{"formula": "rhombohedral Hf2CuGa3", "sg": "R-3m", "xc": "DFT (r2SCAN)", "abs(C_Q) for Cu [MHz]": 11.0, "frequency of the uppermost Cu NQR line [MHz]": 5.49, "electric field gradient (EFG) V_zz at gallium nuclei [×10²¹ V/m²]": 5.57, "η of the EFG at Ga": 0.91, "abs(C_Q) for Ga [MHz]": 23.0, "frequency of the uppermost Ga NQR line [MHz]": 13.0}